Calculations on hole-type charge carriers in Cs$_{2}$Li$_{14}$Pb$_{3}$O$_{14}$ (Immm, No. 71) with r2SCAN+SOC yield a peak relaxation-time-normalized power factor at room temperature of 9.6 ×10¹⁰ W/(m K² s), a peak relaxation-time-normalized power factor at 600 K of 17 ×10¹⁰ W/(m K² s) and a peak relaxation-time-normalized power factor at 900 K of 18 ×10¹⁰ W/(m K² s).
Calculations on holes in half-Heusler ScPtSb (F-43m) with r2SCAN+SOC (remark: The undoped crystal's own electrons and holes change the coefficient by 10 μV/K or more up to 10¹⁸ per cm³ at 600 K and up to 10¹⁹ at 900 K, and the second set's often at heavier doping and lower temperature too. Those values hang on the gap, and on giving electrons and holes the same relaxation time. HSE06 gives these bands a gap of 0.79 eV) yield a maximum power factor divided by relaxation time at 900 K with a Seebeck coefficient magnitude of at least 100 μV/K of 30 ×10¹⁰ W/(m K² s).
With r2SCAN+SOC, we obtain for hole-type charge carriers in InSnTe (R-3m, No. 166) (remark: The undoped crystal's own electrons and holes change the coefficient by 10 μV/K or more up to 10¹⁸ per cm³ at 300 K, up to 10¹⁹ at 600 K and up to 10¹⁹ at 900 K, and the second set's often at heavier doping and lower temperature too. Those values, of which some even have their sign reversed, hang on the gap, and on giving electrons and holes the same relaxation time. r2SCAN usually makes a gap too narrow. HSE06 gives these bands a gap of 0.20 eV) a peak relaxation-time-normalized power factor at room temperature of 4.4 ×10¹⁰ W/(m K² s), a peak relaxation-time-normalized power factor at 600 K of 9.6 ×10¹⁰ W/(m K² s) and a peak relaxation-time-normalized power factor at 900 K of 15 ×10¹⁰ W/(m K² s).
With HSE06+SOC, we obtain for electrons as charge carriers in WZ indium monophosphide a peak relaxation-time-normalized power factor at room temperature of 1.2 ×10¹⁰ W/(m K² s), a peak relaxation-time-normalized power factor at 600 K of 5.3 ×10¹⁰ W/(m K² s) and a peak relaxation-time-normalized power factor at 900 K of 17 ×10¹⁰ W/(m K² s).
Calculations on hole-type charge carriers in Ba$_{2}$ZnBiAs (P2$_{1}$/m, No. 11) with r2SCAN+SOC (remark: The undoped crystal's own electrons and holes change the coefficient by 10 μV/K or more up to 10¹⁸ per cm³ at 600 K and up to 10¹⁹ at 900 K, and the second set's often at heavier doping and lower temperature too. Those values hang on the gap, and on giving electrons and holes the same relaxation time. r2SCAN usually makes a gap too narrow. HSE06 gives these bands a gap of 0.57 eV) yield a peak relaxation-time-normalized power factor at room temperature of 3.2 ×10¹⁰ W/(m K² s), a peak relaxation-time-normalized power factor at 600 K of 9.4 ×10¹⁰ W/(m K² s) and a peak relaxation-time-normalized power factor at 900 K of 14 ×10¹⁰ W/(m K² s).
With r2SCAN+SOC, we obtain for electrons as charge carriers in GeOSe (P2$_{1}$/c, No. 14) a peak relaxation-time-normalized power factor at room temperature of 5.7 ×10¹⁰ W/(m K² s), a peak relaxation-time-normalized power factor at 600 K of 16 ×10¹⁰ W/(m K² s) and a peak relaxation-time-normalized power factor at 900 K of 29 ×10¹⁰ W/(m K² s).
Calculations on hole-type charge carriers in cubic struvite analogue CsMgAsO$_{4}$·6H$_{2}$O with r2SCAN+SOC (remark: The holes are so heavy that they may hop rather than move in bands, which the calculation assumes) yield a peak relaxation-time-normalized power factor at room temperature of 14 ×10¹⁰ W/(m K² s), a peak relaxation-time-normalized power factor at 600 K of 15 ×10¹⁰ W/(m K² s) and a peak relaxation-time-normalized power factor at 900 K of 13 ×10¹⁰ W/(m K² s).
With r2SCAN+SOC, we obtain for holes in LaBi5O9 (Cm) a peak relaxation-time-normalized power factor at room temperature of 9.6 ×10¹⁰ W/(m K² s), a peak relaxation-time-normalized power factor at 600 K of 11 ×10¹⁰ W/(m K² s) and a peak relaxation-time-normalized power factor at 900 K of 12 ×10¹⁰ W/(m K² s).
With r2SCAN+SOC, we obtain for hole-type charge carriers in Nb$_{2}$O$_{5}$ (diniobium pentoxide) (C2, No. 5) a peak relaxation-time-normalized power factor at room temperature of 8.0 ×10¹⁰ W/(m K² s), a peak relaxation-time-normalized power factor at 600 K of 25 ×10¹⁰ W/(m K² s) and a peak relaxation-time-normalized power factor at 900 K of 45 ×10¹⁰ W/(m K² s).
Calculations on hole-type charge carriers in BiCuOSe (bismuth copper selenium oxide) (P4/nmm, No. 129) with HSE06+SOC yield a peak relaxation-time-normalized power factor at room temperature of 35 ×10¹⁰ W/(m K² s), a peak relaxation-time-normalized power factor at 600 K of 56 ×10¹⁰ W/(m K² s) and a peak relaxation-time-normalized power factor at 900 K of 70 ×10¹⁰ W/(m K² s).
With HSE06+SOC, we obtain for holes in chalcopyrite ZnGeAs2 (I-42d) a peak relaxation-time-normalized power factor at room temperature of 7.6 ×10¹⁰ W/(m K² s), a peak relaxation-time-normalized power factor at 600 K of 28 ×10¹⁰ W/(m K² s) and a peak relaxation-time-normalized power factor at 900 K of 55 ×10¹⁰ W/(m K² s).
With HSE06+SOC, we obtain for electrons in Sr2CaPN (P4/mmm) a maximum power factor divided by relaxation time at room temperature with a Seebeck coefficient magnitude of at least 100 μV/K of 2.0 ×10¹⁰ W/(m K² s), a maximum power factor divided by relaxation time at 600 K with a Seebeck coefficient magnitude of at least 100 μV/K of 5.6 ×10¹⁰ W/(m K² s) and a maximum power factor divided by relaxation time at 900 K with a Seebeck coefficient magnitude of at least 100 μV/K of 18 ×10¹⁰ W/(m K² s).
With r2SCAN+SOC, we obtain for electrons as charge carriers in Ba$_{2}$LaAg$_{5}$S$_{6}$ (C2/m, No. 12) a peak relaxation-time-normalized power factor at room temperature of 4.6 ×10¹⁰ W/(m K² s), a peak relaxation-time-normalized power factor at 600 K of 10 ×10¹⁰ W/(m K² s) and a peak relaxation-time-normalized power factor at 900 K of 16 ×10¹⁰ W/(m K² s).
Calculations on hole-type charge carriers in Ca$_{3}$SiO (Pnma, No. 62) with r2SCAN+SOC (remark: The undoped crystal's own electrons and holes change the coefficient by 10 μV/K or more up to 10¹⁸ per cm³ at 600 K and up to 10¹⁹ at 900 K, and the second set's often at heavier doping and lower temperature too. Those values hang on the gap, and on giving electrons and holes the same relaxation time. r2SCAN usually makes a gap too narrow. HSE06 gives these bands a gap of 0.62 eV) yield a peak relaxation-time-normalized power factor at 600 K of 23 ×10¹⁰ W/(m K² s) and a peak relaxation-time-normalized power factor at 900 K of 40 ×10¹⁰ W/(m K² s).
Calculations on holes in HgZn3S4 (Pmn21) with HSE06+SOC yield a maximum power factor divided by relaxation time at room temperature with a Seebeck coefficient magnitude of at least 100 μV/K of 7.7 ×10¹⁰ W/(m K² s).
Calculations on electrons as charge carriers in MoO$_{3}$ (molybdic anhydride) (P4/nmm, No. 129) with r2SCAN+SOC (remark: The undoped crystal's own electrons and holes change the coefficient by 10 μV/K or more up to 10¹⁹ per cm³ at 300 K, up to 10²⁰ at 600 K and up to 10²⁰ at 900 K, and the second set's often at heavier doping and lower temperature too. Those values hang on the gap, and on giving electrons and holes the same relaxation time. r2SCAN usually makes a gap too narrow. HSE06 gives these bands a gap of 0.82 eV) yield a peak relaxation-time-normalized power factor at room temperature of 13 ×10¹⁰ W/(m K² s), a peak relaxation-time-normalized power factor at 600 K of 21 ×10¹⁰ W/(m K² s) and a peak relaxation-time-normalized power factor at 900 K of 26 ×10¹⁰ W/(m K² s).